| Formula | Symmetry | Case | Method | Sommerfeld parameter γ [mJ/(mol K²)] |
|---|---|---|---|---|
| VPt<sub>7</sub> | Fm-3m, no. 225 | external pressure of 8 GPa | PBEsol+DMFT | 44.688 |
| HfZrMoZn | F-43m | (110) surface, 4.7 Å film | PBEsol+DMFT | 12.808 |
| HfNb<sub>2</sub>WP<sub>4</sub> | Pmm2, no. 25 | - | PBEsol+DMFT | 7.760 |
| MoIr<sub>2</sub>Ga | P4/mmm, no. 123 | - | PBEsol+DMFT | 3.928 |